DFT (PBEsol) run on tetragonal TaIrAuNi [#119] finished: unit cell volume = 115.9 Å³, number of atoms in the cell = 8, volume per atom = 14.49 Å³
r2SCAN meta-GGA run on monoclinic Ga5AlP2Sb4 [#5] finished: unit cell volume (24 atoms) = 617.1 Å³
r2SCAN meta-GGA run on orthorhombic TaCoSi2 [#47] finished: unit cell volume = 51.94 Å³, number of atoms in the cell = 4
r²SCAN+rVV10 run on tetragonal Al2SiSe [#122] finished: unit cell volume (16 atoms) = 372.2 Å³